Computed values

1. MgSrPF (space group P4/nmm, tetragonal): HSE06 hybrid DFT strong-absorption onset (α = 10 μm⁻¹) 3.942 eV, optical reflectance for 589 nm light 17.59 %, real refractive index (589 nm) 2.445, imaginary part of the refractive index at 589 nm 0.000, real refractive index (193 nm) 1.851, imaginary part of the refractive index at 193 nm 2.282
2. H4NiO2I2 (space group Pmna, orthorhombic), P = 2.5 GPa: TASK strong-absorption onset (α = 10 μm⁻¹) 2.356 eV, optical reflectance for 589 nm light 16.96 %, real refractive index (589 nm) 2.381, imaginary part of the refractive index at 589 nm 0.194, imaginary part of the refractive index at 193 nm 0.058
3. Li3AsO4 (space group P-43n, cubic), biaxially strained by +3% in the (001) plane, cell otherwise fixed: HSE06 hybrid DFT strong-absorption onset (α = 10 μm⁻¹) 6.709 eV, optical reflectance for 589 nm light 5.758 %, real refractive index (589 nm) 1.631, imaginary part of the refractive index at 589 nm 0.000, real refractive index (193 nm) 1.994, imaginary part of the refractive index at 193 nm 0.050
4. Bi4Ti3O12 (space group I4/mmm), at 2.5 GPa: DFT (PBEsol) strong-absorption onset (α = 10 μm⁻¹) 3.121 eV, optical reflectance for 589 nm light 26.36 %, real refractive index (589 nm) 3.111, imaginary part of the refractive index at 589 nm 0.000, real refractive index (193 nm) 2.250, imaginary part of the refractive index at 193 nm 2.343 [expt.: Bi4Ti3O12 (phase not stated) at ambient pressure: refractive index 2.6725 (at 589 nm)]
5. CoPS (space group Pca21, orthorhombic): r2SCAN meta-GGA strong-absorption onset (α = 10 μm⁻¹) 1.939 eV, optical reflectance for 589 nm light 51.69 %, real refractive index (589 nm) 5.920, real refractive index (193 nm) 1.788, imaginary part of the refractive index at 193 nm 2.299
6. Pb5Sn2S7 (space group C2/m), at 2 GPa: SCAN strong-absorption onset (α = 10 μm⁻¹) 1.416 eV, optical reflectance for 589 nm light 46.98 %, real refractive index (589 nm) 4.849, imaginary part of the refractive index at 589 nm 1.541, real refractive index (193 nm) 0.808, imaginary part of the refractive index at 193 nm 1.761
7. SnIrTiNa (space group F-43m, cubic): SCAN+rVV10 strong-absorption onset (α = 10 μm⁻¹) 1.699 eV, optical reflectance for 589 nm light 58.77 %, real refractive index (589 nm) 6.033, imaginary part of the refractive index at 589 nm 3.011, real refractive index (193 nm) 1.906, imaginary part of the refractive index at 193 nm 2.304
8. BiRhSe (space group P213, cubic): DFT (PBEsol) strong-absorption onset (α = 10 μm⁻¹) 0.865 eV, optical reflectance for 589 nm light 53.08 %, real refractive index (589 nm) 3.973, imaginary part of the refractive index at 589 nm 3.023, real refractive index (193 nm) 1.615, imaginary part of the refractive index at 193 nm 1.734
9. Rb3ReO4 (space group Imm2), -1.2% uniaxial strain along [001]: DFT (PBEsol) strong-absorption onset (α = 10 μm⁻¹) 2.899 eV, optical reflectance for 589 nm light 12.51 %, real refractive index (589 nm) 2.063, imaginary part of the refractive index at 589 nm 0.223, real refractive index (193 nm) 1.481, imaginary part of the refractive index at 193 nm 0.518
10. GeMg4O5 (space group I4/mmm, tetragonal): mBJ strong-absorption onset (α = 10 μm⁻¹) 2.609 eV, real refractive index (589 nm) 2.065, imaginary part of the refractive index at 589 nm 0.371, real refractive index (193 nm) 1.829, imaginary part of the refractive index at 193 nm 0.312
11. Zr2N2Te (space group Immm, orthorhombic), (001) in-plane biaxial strain of +2%: r2SCANh strong-absorption onset (α = 10 μm⁻¹) 2.959 eV, optical reflectance for 589 nm light 27.61 %, real refractive index (589 nm) 3.214, imaginary part of the refractive index at 589 nm 0.049, real refractive index (193 nm) 2.010, imaginary part of the refractive index at 193 nm 1.524
12. Mg2Ge5ZnO8 (space group P4mm), at 1.5 GPa: r2SCAN+rVV10 strong-absorption onset (α = 10 μm⁻¹) 2.971 eV, optical reflectance for 589 nm light 21.60 %, real refractive index (589 nm) 2.728, imaginary part of the refractive index at 589 nm 0.143, real refractive index (193 nm) 1.686, imaginary part of the refractive index at 193 nm 1.279